Simulation summary

We ran r²SCAN on LaZnAl3 (I4mm) and found that its volume-normalized absorption cross section of a small nanosphere in water (400–700 nm) is 11 μm²/μm³ and its volume-normalized absorption cross section of a small nanosphere in water (700–1350 nm) is 4.2 μm²/μm³.
When AgTe5 (Cm, #8) is calculated with r2SCAN+rVV10, the volume-normalized absorption cross section of a small nanosphere in water (400–700 nm) is 11 μm²/μm³ and the volume-normalized absorption cross section of a small nanosphere in water (700–1350 nm) is 3.9 μm²/μm³.
We ran r²SCAN on Pd5MgSrP2 (P4/mmm, #123) and found that its volume-normalized absorption cross section of a small nanosphere in water (400–700 nm) is 20 μm²/μm³ and its volume-normalized absorption cross section of a small nanosphere in water (700–1350 nm) is 4.6 μm²/μm³.
When PdLaGeSi (Cmcm, #63) is calculated with r²SCAN, the volume-normalized absorption cross section of a small nanosphere in water (400–700 nm) is 17 μm²/μm³ and the volume-normalized absorption cross section of a small nanosphere in water (700–1350 nm) is 6.7 μm²/μm³.
We ran r²SCAN on Cu6Au2Al (C2/m) and found that its volume-normalized absorption cross section of a small nanosphere in water (400–700 nm) is 24 μm²/μm³ and its volume-normalized absorption cross section of a small nanosphere in water (700–1350 nm) is 2.1 μm²/μm³.
We ran r2SCAN+rVV10 on Ru2I5Br (Amm2, #38) and found that its volume-normalized absorption cross section of a small nanosphere in water (400–700 nm) is 13 μm²/μm³ and its volume-normalized absorption cross section of a small nanosphere in water (700–1350 nm) is 2.0 μm²/μm³.
When Al5HfMg2 (I4/mmm, #139) is calculated with r²SCAN, the volume-normalized absorption cross section of a small nanosphere in water (400–700 nm) is 8.4 μm²/μm³ and the volume-normalized absorption cross section of a small nanosphere in water (700–1350 nm) is 3.1 μm²/μm³.
We ran r²SCAN on FeTiHf (Imma, #74) and found that its volume-normalized absorption cross section of a small nanosphere in water (400–700 nm) is 13 μm²/μm³ and its volume-normalized absorption cross section of a small nanosphere in water (700–1350 nm) is 4.1 μm²/μm³.